{"compound": "HgTa3S6", "space_group": "Cmcm", "method": "DFT (r2SCAN)", "ΔHf [eV/atom]": -1.06}
{"compound": "SmZnPO", "space_group": "R-3m", "method": "DFT (r2SCAN)", "remark": "4f levels left out", "calculated Eg [eV]": 1.50}
{"compound": "CoMn2O4", "space_group": "Cm", "measured": "CoMn2O4 (spinel): saturation moment per atom = 0.014 μB (4 K)", "method": "r²SCAN+U", "total magnetic moment per atom [μ_B/atom]": 0.71}
{"compound": "La2HfO5", "space_group": "C2/c", "method": "DFT (r2SCAN)", "mass density [g/cm³]": 7.31, "atomisation energy per atom [eV/atom]": 7.30}